DFT results

We ran GGA-PBEsol on beta-Zn2P2O7 (space group #12) and found that its unit-cell volume (22 atoms) is 236.8 Å³. We ran r2SCAN meta-GGA on AlFe5Si4 (space group #19) and found that its unit-cell volume is 450.0 Å³, its number of atoms in the cell is 40 and its volume per atom is 11.25 Å³. When open-framework Si (Si24) is calculated with GFN1-xTB (tight binding), the unit-cell volume is 569.5 Å³ and the number of atoms in the cell is 24. When Lu2Y3LaN6 (space group #5) is calculated with GGA-PBEsol, the unit-cell volume is 348.5 Å³ and the number of formula units Z is 2. When Ag8CuMg15Ga7TiS32 (space group P1) is calculated with r2SCANh, the unit-cell volume (Z = 1) is 1405 Å³ and the volume per atom is 21.95 Å³. We ran r2SCAN meta-GGA on cubic Na3Sb and found that its unit-cell volume (16 atoms) is 415.0 Å³. When SnSiC (space group #44) is calculated with vdW-DF-cx, the unit-cell volume (12 atoms) is 206.6 Å³. When AlRbO2 (space group #122) is calculated with MACE-MPA-0 (machine-learned potential), the unit-cell volume is 257.9 Å³ and the number of atoms in the cell is 16. When SnHf3O8 (space group #24) is calculated with MACE-MPA-0 (machine-learned potential), the unit-cell volume is 682.5 Å³, the number of formula units Z is 4 and the volume per atom is 14.22 Å³. We ran SG4 on IrMoGeSi (space group #99) and found that its unit-cell volume (4 atoms) is 55.38 Å³. We ran GGA-PBE on Pb2RuNbO6 (space group I4/m) and found that its unit-cell volume (Z = 2) is 260.9 Å³. When Nb2WV2 (space group #166) is calculated with SevenNet-l3i5 (machine-learned potential), the unit-cell volume (hexagonal axes) is 237.0 Å³ and the number of formula units Z is 3. When sulvanite-type NbCu3S4 is calculated with r2SCAN meta-GGA, the unit-cell volume is 164.6 Å³, the number of formula units Z is 1 and the volume per atom is 20.58 Å³. We ran r2SCAN meta-GGA on Li2HgAl2S5 (space group C2) and found that its unit-cell volume is 831.6 Å³ and its number of formula units Z is 4. When TiMoAl2 (space group Amm2) is calculated with EAM (force field), the unit-cell volume is 416.3 Å³ and the number of formula units Z is 6. When Ge3As2Se6 (space group R-3m) is calculated with r2SCAN+rVV10, the unit-cell volume (hexagonal axes) is 739.5 Å³ and the number of formula units Z is 3.